[HSE06] BeHg2Te3 [Cmc21], substitutional I impurity at the Te site, crystallographic site 8b, atomic coordinates (0.15, 0.19, 0.39): (+1/0) thermodynamic transition level above the valence band edge = 1.22 eV, (+1/0) thermodynamic transition level below the conduction band edge = 0.00 eV
[r2SCAN with HSE06 band edges] Al3InP4 [P-43m], H in an interstitial position: (+1/-1) thermodynamic transition level above the valence band edge = 1.38 eV, (+1/-1) thermodynamic transition level below the conduction band edge = 1.02 eV
[r2SCAN+rVV10 with HSE06 band edges] SnPO3F [P21/c], substitutional N impurity at the O site, reduced coordinates (0.31, 0.19, 0.54), position 4e: (+1/0) thermodynamic transition level above the valence band edge = 0.69 eV, (+1/0) thermodynamic transition level below the conduction band edge = 3.76 eV, (0/-1) thermodynamic transition level above the valence band edge = 0.99 eV, (0/-1) thermodynamic transition level below the conduction band edge = 3.46 eV
[DD-RSH-CAM] GeSiS4 [I-4], S antisite on the Si site: (+2/+1) thermodynamic transition level above the valence band edge = 1.07 eV, (+2/+1) thermodynamic transition level below the conduction band edge = 3.27 eV, (+1/0) thermodynamic transition level above the valence band edge = 1.81 eV, (+1/0) thermodynamic transition level below the conduction band edge = 2.53 eV, (0/-1) thermodynamic transition level above the valence band edge = 2.75 eV, (0/-1) thermodynamic transition level below the conduction band edge = 1.59 eV
[HSE06] cubic perovskite SrSiO3, O self-interstitial: (0/-2) thermodynamic transition level above the valence band edge = 4.33 eV, (0/-2) thermodynamic transition level below the conduction band edge = 0.39 eV
[r2SCAN+rVV10 with HSE06 band edges] MoCu2Se4 [P-42m], substitutional Nb impurity at the Mo site: (0/-1) thermodynamic transition level above the valence band edge = 0.13 eV, (0/-1) thermodynamic transition level below the conduction band edge = 1.22 eV
[HSE06] AgYBaTe3 [Cmcm], substitutional Sr impurity at the Ag site: (+1/0) thermodynamic transition level above the valence band edge = 1.33 eV, (+1/0) thermodynamic transition level below the conduction band edge = 0.03 eV
[HSE06] Zn2CaAs2 [P-3m1], substitutional O impurity at the As site: (+1/-1) thermodynamic transition level above the valence band edge = 0.66 eV, (+1/-1) thermodynamic transition level below the conduction band edge = 0.62 eV
[DD-RSH-CAM] Ba2Si [Pnma], Si self-interstitial (remark: further charges may be stable): (+2/+1) thermodynamic transition level above the valence band edge = 0.05 eV, (+2/+1) thermodynamic transition level below the conduction band edge = 0.13 eV
[HSE06] Ba6SrZrB6O18 [R-3], vacancy on the Sr sublattice: (0/-2) thermodynamic transition level above the valence band edge = 1.10 eV, (0/-2) thermodynamic transition level below the conduction band edge = 4.77 eV
[HSE06] Ir2GaBiS6 [P21/m], substitutional Si impurity at the Ga site: (+1/0) thermodynamic transition level above the valence band edge = 1.60 eV, (+1/0) thermodynamic transition level below the conduction band edge = 0.05 eV
[HSE06] monoclinic HfO2 [P21/c], pair made of a substitutional F impurity at the O site and a substitutional Mg impurity at the Hf site (remark: the host may rearrange around F_O–Mg_Hf(+1)): (+1/-1) thermodynamic transition level above the valence band edge = 1.07 eV, (+1/-1) thermodynamic transition level below the conduction band edge = 4.62 eV
[r2SCAN+rVV10 with HSE06 band edges] ZnTe [P63mc], substitutional Cu impurity at the Zn site, Wyck. 2b, frac. coords. 1/3 2/3 0.12 (remark: further charges may be stable): (0/-1) thermodynamic transition level above the valence band edge = 0.55 eV, (0/-1) thermodynamic transition level below the conduction band edge = 1.78 eV [experimental value: ZnTe (F-43m): defect level above the valence band 0.15 eV (for Cu, acceptor, Cu on Zn site), defect level above the valence band 148 meV (for Cu, acceptor)]
[HSE06] NaRbS [P4/nmm], substitutional Cl impurity at the S site (remark: further charges may be stable): (+1/0) thermodynamic transition level above the valence band edge = 3.39 eV, (+1/0) thermodynamic transition level below the conduction band edge = 0.08 eV
[r2SCAN+rVV10 with HSE06 band edges] InTe [R-3m], substitutional As impurity at the Te site: (0/-1) thermodynamic transition level above the valence band edge = 0.03 eV, (0/-1) thermodynamic transition level below the conduction band edge = 0.93 eV
[r2SCAN+rVV10 with HSE06 band edges] LaTlGeSe4 [Pbca], Ge antisite on the La site (remark: further charges may be stable): (+1/-1) thermodynamic transition level above the valence band edge = 0.26 eV, (+1/-1) thermodynamic transition level below the conduction band edge = 1.73 eV
[HSE06] Be2GeSiP4 [I-4], Be vacancy, site 2c at 0 0.5 0.25 (remark: further charges may be stable): (+2/0) thermodynamic transition level above the valence band edge = 0.42 eV, (+2/0) thermodynamic transition level below the conduction band edge = 1.16 eV, (0/-1) thermodynamic transition level above the valence band edge = 0.56 eV, (0/-1) thermodynamic transition level below the conduction band edge = 1.02 eV, (-1/-2) thermodynamic transition level above the valence band edge = 0.98 eV, (-1/-2) thermodynamic transition level below the conduction band edge = 0.60 eV
[r2SCAN with HSE06 band edges] Y2ScInS6 [R3], Zr on Sc's site: (+1/0) thermodynamic transition level above the valence band edge = 2.51 eV, (+1/0) thermodynamic transition level below the conduction band edge = 0.14 eV
[r2SCAN+rVV10 with HSE06 band edges] CdS [P63mc], S self-interstitial: (+2/+1) thermodynamic transition level above the valence band edge = 0.27 eV, (+2/+1) thermodynamic transition level below the conduction band edge = 1.90 eV, (+1/0) thermodynamic transition level above the valence band edge = 0.60 eV, (+1/0) thermodynamic transition level below the conduction band edge = 1.57 eV
[HSE06] sapphire (Al2O3), pair made of a substitutional N impurity at the O site and a vacancy on the Al sublattice (remark: N_O–v_Al(+2) can rearrange into a lower defect; N_O–v_Al can rearrange into a lower defect): (+4/+2) thermodynamic transition level above the valence band edge = 1.15 eV, (+4/+2) thermodynamic transition level below the conduction band edge = 6.96 eV
[DD-RSH-CAM] CaBr2·6H2O [P321], substitutional Se impurity at the Br site: (+1/0) thermodynamic transition level above the valence band edge = 2.84 eV, (+1/0) thermodynamic transition level below the conduction band edge = 4.67 eV, (0/-1) thermodynamic transition level above the valence band edge = 3.76 eV, (0/-1) thermodynamic transition level below the conduction band edge = 3.75 eV
[r2SCAN] 2H-WS2 [P63/mmc], Ta on W's site next to a vacancy of W (remark: Ta_W–v_W(-3) may not be converged): (-2/-3) thermodynamic transition level above the valence band edge = 1.05 eV
[r2SCAN+rVV10 with HSE06 band edges] In4AsP3 [Amm2], substitutional O impurity at the P site, 4d position, fractional coordinates 0, 0.25, 0.62: (+1/0) thermodynamic transition level above the valence band edge = 0.89 eV, (+1/0) thermodynamic transition level below the conduction band edge = 0.21 eV
[r2SCAN with HSE06 band edges] wurtzite AlN [P63mc], substitutional Ce impurity at the Al site: (+1/0) thermodynamic transition level above the valence band edge = 2.96 eV, (+1/0) thermodynamic transition level below the conduction band edge = 2.64 eV, (0/-1) thermodynamic transition level above the valence band edge = 5.49 eV, (0/-1) thermodynamic transition level below the conduction band edge = 0.11 eV
[PBE0] cubic Y2O3 [Ia-3], Ca on Y's site next to a vacancy of Y (remark: the host may rearrange around Ca_Y–v_Y(-1)): (-1/-3) thermodynamic transition level above the valence band edge = 2.59 eV
[HSE06] BiScO3 [R3c], Cl on O's site: (+1/-1) thermodynamic transition level above the valence band edge = 3.54 eV, (+1/-1) thermodynamic transition level below the conduction band edge = 0.75 eV
[HSE06] amorphous W25O75, Ag in an interstitial position, averaged over sites (remark: this method failed its lab check; a learned potential made the glass; the carrier often lies away from the defect): (+3/+1) thermodynamic transition level above the valence band edge = 1.26 eV, (+3/+1) thermodynamic transition level below the conduction band edge = 2.50 eV
[DD-RSH-CAM] Li3NaSiO4 [I41/a], Si antisite on the Li site, Wyckoff position 16f (0.03, 0.09, 0.56): (+3/+1) thermodynamic transition level above the valence band edge = 6.07 eV, (+3/+1) thermodynamic transition level below the conduction band edge = 3.16 eV
[r2SCAN with HSE06 band edges] Ba2BiSbO6 [R-3], F on O's site: (+1/-1) thermodynamic transition level above the valence band edge = 2.43 eV
[r2SCAN with HSE06 band edges] SnGa4S7 [Pc], S self-interstitial (remark: further charges may be stable): (+2/0) thermodynamic transition level above the valence band edge = 1.05 eV, (+2/0) thermodynamic transition level below the conduction band edge = 2.19 eV, (0/-1) thermodynamic transition level above the valence band edge = 2.13 eV, (0/-1) thermodynamic transition level below the conduction band edge = 1.12 eV, (-1/-2) thermodynamic transition level above the valence band edge = 2.22 eV, (-1/-2) thermodynamic transition level below the conduction band edge = 1.02 eV
[HSE06] AgPO3 [P21/c], Ca on Ag's site: (+1/-1) thermodynamic transition level above the valence band edge = 3.02 eV, (+1/-1) thermodynamic transition level below the conduction band edge = 0.80 eV
[HSE06] cubic diamond (C), pair made of substitutional Be and substitutional S: (0/-1) thermodynamic transition level above the valence band edge = 5.02 eV, (0/-1) thermodynamic transition level below the conduction band edge = 0.28 eV